First-principles data

Compound	Symmetry	Theory	Result
Sr2Ni3PtGe4	P-4m2	r²SCAN	interband ε2 (3 eV) 7.0; interband ε2 (5 eV) 6.5
Y₃Mg₃CuAgGa	P6̄	r²SCAN	interband ε2 (0.5 eV) 74; interband ε2 (0.75 eV) 60; interband ε2 (1 eV) 36; interband ε2 (1.25 eV) 25; interband ε2 (1.5 eV) 24; interband ε2 (2 eV) 18